compound, symmetry, theory, net magnetization [μ_B/atom]
SrVF6, P-1, r2SCAN+U, 0.12